Simulation summary

Task: estimate the HSE06 + spin-orbit coupling result for free carriers (electrons) in C2H3CuN4 (space group P2_1/c).
Answer: Seebeck coefficient at 600 K (doping 1e+18 per cm³) -679 μV/K, Seebeck coefficient at 600 K (doping 1e+19 per cm³) -480 μV/K, Seebeck coefficient at 600 K (doping 1e+20 per cm³) -284 μV/K and Seebeck coefficient at 600 K (doping 1e+21 per cm³) -101 μV/K

Q: What does r2SCAN + spin-orbit coupling give for mobile holes (h⁺) in Rb2TeSe4 (space group C2/m) (remark: The undoped crystal's own electrons and holes change the coefficient by 10 μV/K or more up to 10¹⁸ per cm³ at 900 K, and the second set's often at heavier doping and lower temperature too. Those values hang on the gap, and on giving electrons and holes the same relaxation time. r2SCAN usually makes a gap too narrow. HSE06 gives these bands a gap of 1.62 eV)?
A: The Seebeck coefficient at 600 K (doping 1e+18 per cm³) is 700 μV/K, the Seebeck coefficient at 600 K (doping 1e+19 per cm³) is 502 μV/K, the Seebeck coefficient at 600 K (doping 1e+20 per cm³) is 308 μV/K and the Seebeck coefficient at 600 K (doping 1e+21 per cm³) is 130 μV/K.